| Compound | Symmetry | Case | Functional | Result | experiment |
|---|---|---|---|---|---|
| rocksalt CaO | Fm-3m, #225 | - | PBEsol | average linear thermal expansion coefficient at room temperature 11.83 ppm/°C; Grüneisen coefficient at a temperature of 300 K 1.599; isobaric heat capacity C_p at room temperature 42.88 J/(mol K); entropy at 298.15 K 40.20 J/(mol K) | linear thermal expansion coefficient = 14 10⁻⁶/K (293 to 973 K, mean), Grüneisen parameter = 1.31, heat capacity = 42.8 J/(mol K), standard entropy = 40 J/(mol K) (298.15 K) |
| cubic ZnTe | - | - | PBEsol | average linear thermal expansion coefficient at room temperature 8.212 ppm/°C; Grüneisen coefficient at a temperature of 300 K 0.875; isobaric heat capacity C_p at room temperature 48.38 J/(mol K); entropy at 298.15 K 81.76 J/(mol K) | linear thermal expansion coefficient = 8.3 10⁻⁶/K, Grüneisen parameter = 0.07 (zincblende, low-temperature limit, from thermal expansion), heat capacity = 51 J/(mol K) (sphalerite, 298 K), standard entropy = 77.8 J/(mol K) (zincblende, 298 K) |
| Ca5Cu2Cd | I4/mcm, #140 | - | PET-MAD corrected by r²SCAN, by thermodynamic integration | ΔH_fus (DFT-corrected potential) 74.4 kJ/mol; ΔV/V on melting (DFT-corrected MLIP) 5.6 %; melting temperature T_m 744 K | - |
| wurtzite SiC | - | under an applied pressure of 4 GPa | PBEsol | softest optical mode frequency at q = 0 (negative if unstable) 252.6 cm-1; average linear thermal expansion coefficient at room temperature 2.011 ppm/°C; α_⊥c(300 K) 1.981 ppm/°C; CTE ∥ c at room temperature 2.072 ppm/°C; Grüneisen coefficient at a temperature of 300 K 0.657; isobaric heat capacity C_p at room temperature 26.80 J/(mol K) | SiC (6H, P63mc) at ambient pressure: linear thermal expansion coefficient = 4.2 10⁻⁶/K (in the basal plane, 273 to 696 K); SiC (hexagonal, P63mc) at ambient pressure: linear thermal expansion coefficient = 4.68 10⁻⁶/K (along c, plateau value between about 400 and 800 K); SiC (phase not stated) at ambient pressure: Grüneisen parameter = 0.76 (300 K); SiC (α, P63mc) at ambient pressure: linear thermal expansion coefficient = 4.8 10⁻⁶/K (ceramic, sintered), heat capacity = 26.8 J/(mol K) (ceramic, sintered, 3.10 g/cm3) |